compound & space group & theory & remark & result \\
\hline
orthorhombic AuSn$_4$ (010) on scheelite HfGeO$_4$ (112) & - & r²SCAN+rVV10 & this method failed a lab check: work of separation & ideal work of separation 1.19 J/m^2 \\
monoclinic RbPa(BO$_3$)$_2$ & C2/c & r2SCAN & - & average Bader charge of Rb 0.89 e; average Bader charge of Pa 3.11 e; average Bader charge of B 2.42 e; average Bader charge of O -1.47 e \\
trigonal CaTaSbO$_6$ & P-31c & r2SCAN & - & shortest Sb–O distance 1.99 Å; shortest Ta–O distance 1.99 Å; shortest Ca–O distance 2.41 Å \\
Al2SiTe & I-42d & r²SCAN+rVV10 & - & average Bader charge of Al 1.87 e; average Bader charge of Si -2.30 e; average Bader charge of Te -1.44 e \\